DFT results

HSE06+D3 predicts that Hg2(BF4)F3 (R-3m) has a net magnetic moment of 0.00 μB per formula unit.

LDA predicts that inverse Heusler Fe2NiGa has a total magnetization of 4.37 μB per formula unit.

r2SCANh predicts that orthorhombic Ca3AsN has a magnetic moment per formula unit of 0.00 μB.

r2SCAN+U gives AcFeO3 (Pm-3m) a magnetic moment of 0.00 μB/formula unit.

r2SCAN gives MgPt(CN)2 (R-3m) a net magnetic moment of 0.00 μB per formula unit.

r2SCAN gives LiPdH3 (P6/mmm) a total spin moment per formula unit of 0.00 μB.

r2SCAN predicts that CePt3Si (P4mm) (remark: the magnetic order is undecided) has a total spin moment of 0.00 μB/formula unit.

r2SCAN predicts that LiMgAu (P3m1) has a total magnetization of 0.00 μB per formula unit.

PBEsol gives MnCo2Pt (Pmm2) (remark: another spin order may be lower) a magnetic moment of 6.56 μB/formula unit.

HSE06 predicts that chalcopyrite cadmium germanium diarsenide has a total magnetic moment per formula unit of 0.00 μB.

HSEsol predicts that CsKS (P4/nmm) has a total magnetic moment of 0.00 μB per formula unit.

r2SCAN gives silver aluminum oxide (Pna2_1) a net magnetic moment per f.u. of 0.00 μ_B.

r2SCANh predicts that Li5Cu3Ti3GeO12 (P-1) has a total magnetic moment of 0.00 μB/formula unit.

r2SCAN+rVV10 gives PdAsSe (P213) a total magnetization of 0.00 μB per formula unit.

r2SCAN gives NiCoTe4 (P2/m) a magnetic moment of 0.59 μB per formula unit.

r2SCAN predicts that perovskite MnVO3 (remark: the magnetic order is undecided) has a net magnetic moment of 6.0 μB per formula unit.